DFT results

Task: estimate the r2SCAN meta-GGA result for La2AgZn4Ge3 (P-4m2).
Answer: mean interband ε2 from 800 to 2500 nm 31

Q: What does r2SCAN meta-GGA give for Nb₂Lu₂O₇ (No. 227)?
A: The electrons per atom (filled shells, Lu 5d) is 1.1, the band centre from the Fermi level (filled shells, Lu 5d) is -6.29 eV, the electrons per atom (filled shells, Lu 4f) is 14, the band centre from the Fermi level (filled shells, Lu 4f) is -5.24 eV, the electrons per atom (filled shells, Nb 4d) is 2.7 and the band centre from the Fermi level (filled shells, Nb 4d) is -5.61 eV.

Task: estimate the r2SCAN meta-GGA result for SnGa₂In (No. 63).
Answer: theoretical band gap 0.00 eV

Q: What does r2SCAN meta-GGA give for zincblende magnesium monosulfide?
A: The highest polar longitudinal frequency is 433 cm-1.
Experimentally, MgS (NaCl type, Fm-3m) has a zone-centre LO phonon of 430 cm⁻¹.

Q: What does HSE06 hybrid DFT give for LiSiB (No. 216)?
A: The theoretical band gap is 0.68 eV.

Q: What does r²SCAN+rVV10 give for Bi₂K₅Sb₂ (No. 12)?
A: The spin polarisation of the current, negative for the minority spin is 0.00 %, the root-mean-square Fermi velocity is 3.21 10⁵ m/s, the lowest plasma frequency of any direction is 0.48 eV, the resistivity times mean free path is 113.7 10⁻¹⁶ Ω m², the resistivity times mean free path, along the best axis is 46.7 10⁻¹⁶ Ω m² and the resistivity times mean free path, along the worst axis is 601.5 10⁻¹⁶ Ω m².

Task: estimate the r²SCAN+rVV10 result for C14H14N4O6 (P-1).
Answer: elastic constant (C24) 1.6 GPa, elastic constant (C25) 6.4 GPa, elastic constant (C26) 4.4 GPa, elastic constant (C34) -1.2 GPa, elastic constant (C35) -0.1 GPa and elastic constant (C36) 0.1 GPa

Task: estimate the r²SCAN and HSE06 result for cupric tungstate (No. 2).
Answer: static permittivity 9.7